[PBE0] delafossite CuGaO₂: formation energy per atom = -1.4 eV per atom
[DFT-HSE06] Ti₃IrPdIn₃ (#174) (remark: doubtful: it includes the strain energy of another functional's geometry): formation energy per atom = -0.6 eV per atom
[r²SCAN+rVV10] Cs₂Rb₃NaCl₆ (#12): formation energy per atom = -2.2 eV per atom
[DFT-r2SCAN] Cu₂GeO₅ (#6): formation energy per atom = -1.0 eV per atom
[DFT-r2SCAN] Ti₂Pt₉Sn (#123): formation energy per atom = -0.8 eV per atom
[DFT-r2SCAN] Li₄Ca₃Ge₂N₆ (#12): formation energy per atom = -0.8 eV per atom
[PET-OMat-S (machine-learned potential)] RbCsMgBr₂Cl₂ (#107): formation energy per atom = -2.0 eV per atom
[r²SCAN+rVV10] Sr₆AsP₂ (#58): formation energy per atom = -1.0 eV per atom
[DFT-r2SCAN] Ta₂Rh₃Pt₃ (#47): formation energy per atom = -0.7 eV per atom
[r²SCAN+U+rVV10] In2Cr2F7 (Cmmm): formation energy per atom = -2.4 eV per atom
[MACE-MPA-0 (machine-learned potential)] SrRh₂SiGe (#8): formation energy per atom = -0.9 eV per atom
[DFT-r2SCAN] CsTlCl₂ (#225): formation energy per atom = -1.7 eV per atom
[PET-MAD-S 1.6 (machine-learned potential)] CuIrAl₁₀ (#47), (2,2) superlattice: formation energy per atom = -0.2 eV per atom
[DFT-r2SCAN] PbLa₆O₄(PO₄)₄ (#2): formation energy per atom = -3.2 eV per atom
[DFT-r2SCAN] Na₂MnN₂ (#72): formation energy per atom = -0.4 eV per atom
[DFT-r2SCAN] TiAl3-type Pd₃Tl (#139): formation energy per atom = -0.2 eV per atom
[DFT-r2SCAN] Sr2Ni3IrSn4 (P-4m2): formation energy per atom = -0.4 eV per atom
[r²SCAN+D3(BJ)] Sb3InTe6 (R-3m), R-3m order with 17% unlike pairs: formation energy per atom = -0.2 eV per atom
[DFT (LDA)] ZnLi3 (I4/mmm): formation energy per atom = -0.1 eV per atom
[r²SCAN+U] Li3Fe(CO3)(PO4) (P21/m): formation energy per atom = -2.2 eV per atom
[DFT-HSE06] Zr₂MoO₆ (#2): formation energy per atom = -2.9 eV per atom
[DFT-PBE] rock-salt EuTe: formation energy per atom = -1.7 eV per atom [experiment: formation enthalpy = -2.021 eV/atom]
[PET-OMat-S (machine-learned potential)] Mn₃Co₇ (#123) (remark: not the ground state): formation energy per atom = 0.0 eV per atom
[r²SCAN+rVV10] MoRuNi2 (I-4m2): formation energy per atom = 0.0 eV per atom
[DFT-r2SCAN] AuCu3-type YbPd₃: formation energy per atom = -0.7 eV per atom
[DFT-r2SCAN] SrTi(PO₄)₂ (#12): formation energy per atom = -3.0 eV per atom
[PET-MAD-S 1.6 (machine-learned potential)] Ag₂Al (#65): formation energy per atom = 0.0 eV per atom
[DFT-r2SCAN] Rb5Pu2F12 (C2/m): formation energy per atom = -3.5 eV per atom
[DFT-r2SCAN] Pb₄MgS₅ (#166): formation energy per atom = -0.8 eV per atom
[DFT-r2SCAN] SrLa₂Mg (#71): formation energy per atom = 0.0 eV per atom
[r²SCAN+U] BaCuCmO₂(BO₃) (#100): formation energy per atom = -2.7 eV per atom
[DFT-r2SCAN] SrIr₂Zn₂B (#123): formation energy per atom = -0.5 eV per atom